First-principles data

ScZrRuCu (No. 44); N12; unit-cell volume 133.9 Å³; number of atoms in the cell 8; volume per atom 16.73 Å³
Ag4SnSb (No. 99); OFR2; cell volume V 120.9 Å³; number of atoms in the cell 6
cubic Rb2KFeF6; CHGNet 0.3.0 (machine-learned potential); unit-cell volume (Z = 4) 737.5 Å³; volume per atom 18.44 Å³
MoSnS4 (No. 115); PBEsol; cell volume 112.2 Å³; number of atoms in the cell 6
W2Mo3S5Se5 (No. 8); rVV10; volume of the unit cell (30 atoms) 598.8 Å³
Ba2Hf2P3Cl3 (No. 187); PET-MAD-S 1.6 (machine-learned potential); conventional cell volume (10 atoms) 256.8 Å³
Hf3ZrO8 (P-1); HSE06; unit cell volume 235.1 Å³; number of formula units Z 2
Mg3Sb2 (P-3m1); PBEsol+SOC; cell volume 128.8 Å³; number of atoms in the cell 5
CoFe2CrO6 (No. 146); HSE06; volume of the conventional unit cell (hexagonal axes, Z = 3) 286.5 Å³
La3Au3Bi2SbH3 (No. 146); LDA; conventional cell volume (hexagonal axes) 734.6 Å³; number of formula units Z 3
rock-salt TiN (Fm-3m); rSCAN; cell volume V 75.74 Å³; number of formula units Z 4
Sr2Au3AlGe4 (No. 115); r2SCAN; cell volume (10 atoms) 212.1 Å³
CaWF6 (No. 225); PBEsol; unit cell volume 593.6 Å³; number of formula units Z 4; volume per atom 18.55 Å³
Cd4OS3 (No. 31); r2SCAN; cell volume V 363.0 Å³; number of atoms in the cell 16; volume per atom 22.69 Å³
SiGe (No. 44); r2SCAN; volume of the conventional unit cell 180.2 Å³; number of formula units Z 4
PbHg3Te4 (I-42m); LDA; conventional cell volume 575.3 Å³; number of atoms in the cell 16
VWSi4 (C2/m); MACE-MPA-0 (machine-learned potential); cell volume (12 atoms) 158.1 Å³
VB (Pnma); HSE06; unit cell volume (8 atoms) 70.66 Å³
corundum-type gallium oxide; CHGNet 0.3.0 (machine-learned potential); volume of the unit cell (hexagonal axes) 300.9 Å³; number of atoms in the cell 30; volume per atom 10.03 Å³
Nb2HfO6 (No. 15); PBEsol; cell volume V 425.4 Å³; number of atoms in the cell 36
RbNbWO6 (No. 19); r2SCAN; conventional cell volume 689.8 Å³; number of atoms in the cell 36; volume per atom 19.16 Å³
MnNb2N3 (No. 189); r2SCAN; unit cell volume 63.48 Å³; number of atoms in the cell 6; volume per atom 10.58 Å³
LiEuPSe4 (No. 40); BLYP (remark: it relaxed far from the starting structure); unit cell volume (Z = 4) 882.8 Å³
MgZn3S2Te2 (No. 160); r2SCAN; volume of the unit cell (hexagonal axes) 598.2 Å³; number of formula units Z 3
Ba2ZnO3 (No. 36); PET-OMat-S (machine-learned potential); volume of the conventional unit cell (Z = 4) 459.8 Å³
VCuSi (P-62m); r2SCAN; cell volume 116.2 Å³; number of formula units Z 3
Au2O3F (R-3m); PBEsol; unit cell volume (hexagonal axes, Z = 6) 568.2 Å³
La12TaSb3O28 (C2/m); r2SCANh; unit cell volume (88 atoms) 1315 Å³
NbMo (No. 65); r2SCAN; unit cell volume 66.67 Å³; number of formula units Z 2
Y2Sc3Ni3 (No. 57); r2SCAN; unit cell volume 1301 Å³; number of formula units Z 8
MgCl2 (Pmma); rev-vdW-DF2; cell volume V (6 atoms) 136.4 Å³
Ti4CuAg (Cmmm); PBEsol; unit cell volume (Z = 2) 189.2 Å³